r²SCAN run on R-phase BiFeO3 finished: cell volume V (hexagonal axes) = 373.5 Å³, number of formula units Z = 6, volume per atom = 12.45 Å³
vdW-DF3-opt1 run on AuCu2Li [I-4m2] finished: unit cell volume = 103.9 Å³, number of formula units Z = 2, volume per atom = 12.98 Å³
PET-OMat-S (machine-learned potential) run on NbCoSn [P-62m] finished: unit-cell volume = 149.1 Å³, number of formula units Z = 3
r2SCAN+D3(BJ) run on Sn2HfS6 [P-3m1] finished: unit cell volume (9 atoms) = 204.3 Å³, volume per atom = 22.70 Å³
LDA run on Ta2TiC3 [Immm] finished: unit-cell volume = 125.0 Å³, number of formula units Z = 2
r²SCAN run on ScPd2Au [P4/mmm] finished: unit cell volume = 64.90 Å³, number of atoms in the cell = 4
PBE run on rock-salt EuS [Fm-3m] finished: volume of the unit cell = 199.2 Å³, number of formula units Z = 4
LDA run on BaSr3Au4Pb4 [C2/m] (remark: doubtful: it relaxed to a cell whose proportions differ from the given one's by over 8%) finished: unit cell volume = 644.1 Å³, number of formula units Z = 2